DFT results

CaAg4P2 (space group Cmmm) (-0.8% biaxial strain in the (001) plane) was studied in PET-MAD-S 1.6 (machine-learned potential) (remark: without LO-TO splitting), where its highest Γ-point phonon frequency equals 363 1/cm. Within r²SCAN with HSE06 band edges, the H interstitial (H_i) in InAuZr (space group F-43m) (in the growth limit that most favours this defect) is found to have a charge-state +1 formation energy (EF at the VB maximum) of 0.91 eV, a charge-state 0 formation energy (EF at the VB maximum) of 1.58 eV and a charge-state -1 formation energy (EF at the VB maximum) of 2.27 eV. Sc2Cu2Sr3O5S2 (space group I4/mmm) was studied in DFT-r2SCAN, where its formation energy from the elements equals -2.65 eV per atom. Al2MgSiN4 (space group Pc) was studied in DFT-r2SCAN, where its net spin moment equals 0.00 μ_B/atom. Within DD-RSH-CAM, the Ru interstitial (Ru_i) in cubic cerium dioxide is found to have a ZPL position for hole capture by a center of charge +2 of 2.64 eV, a Franck-Condon shift dFC for capture of a hole by a center of charge +2 of 0.77 eV, a mean phonon energy of the q → q + 1 hole-capture transition with q = +2 of 62 meV, a lower bound on the HR factor for hole capture at charge +2 of 12.5, a ΔEb (classical, nonradiative hole capture, q = +2) of 1.12 eV and an emission maximum assuming radiative hole capture by a center of charge +2 of 1.86 eV. Within r²SCAN+U, the (010) surface of Ca2ScWO6 (space group P21/c) (ending in O over O and Ca, from the bulk band edges) is found to have a surface IP of 4.26 eV. Within DFT-HSE06, S on As's site next to a vacancy of As in zinc-blende GaAs (space group F-43m) (remark: the host may rearrange around S_As–v_As(0); S_As–v_As(-1) can rearrange into a lower defect; the host may rearrange around S_As–v_As(-1); S_As–v_As can rearrange into a lower defect) is found to have an acceptor ionization energy (0/-) of 1.30 eV and a trap depth Ec − Et (0/-) of 0.05 eV. Within PET-OMat-S (machine-learned potential), MnK2GeF6 (space group R-3) (ε_biax = -2% in the (0001) plane) is found to have a cell volume per atom of 16.0 Å³ per atom.